First-principles data

HSE06 hybrid DFT predicts that ZnNi(CN)4 (space group P4_2/mcm) has a computed least direct gap of 5.37 eV.

HSE06 hybrid DFT predicts that Cu2Ti3O7 (space group P-1) has a computed least direct gap of 1.85 eV and a density of 4.72 g/cm³.

HSE06 hybrid DFT gives Bi2ICl (space group Cm) a computed least direct gap of 0.83 eV.

HSE06 hybrid DFT gives CdInAlTe4 (space group I-4) a computed least direct gap of 1.97 eV, a density of 5.18 g/cm³ and an energy above competing phases of 0 meV/atom.

HSE06 hybrid DFT gives BaPa2O6 (space group P-3m1) a computed least direct gap of 5.02 eV.

HSE06 hybrid DFT gives ZnNiF6 (space group P312) a computed least direct gap of 4.04 eV.

r2SCAN+rVV10 gives AlF3 (space group P6/mmm) a computed least direct gap of 9.49 eV. In experiments on AlF3 (R-3c), the band gap is 11.0 eV (approximate value).

r2SCAN meta-GGA predicts that Cs2CoH5 (space group Fmm2) has a computed least direct gap of 1.06 eV.

HSE06 hybrid DFT predicts that Ba2AlNbO6 (space group P-3m1) has a computed least direct gap of 4.27 eV.

r2SCAN+U gives CeCoPa2O8 (space group I4/mmm) a computed least direct gap of 2.27 eV.

HSE06 hybrid DFT gives CaAg2Te2 (space group P-3m1) a computed least direct gap of 1.83 eV.

HSE06 hybrid DFT predicts that AlSiCN (space group P3m1) has a computed least direct gap of 5.36 eV.